First-principles data

a film of trigonal SiO2(10-10) on rhombohedral Ga2O3(01-12) was studied in r2SCAN+rVV10 with HSE06 band edges, where its valence offset (film less substrate) equals -0.54 eV and its conduction offset (film less substrate) equals 2.69 eV. In experiments on the interface of Ga2O3 with SiO2, the valence band offset is 1.2 eV (Ga2O3's edge is the higher, XPS). In experiments on the interface of SiO2 with Ga2O3 (β), the conduction band offset is 3.63 eV (SiO2's edge is the higher, (-201) face, ALD amorphous SiO2 on crystal; from gaps and valence offset, XPS).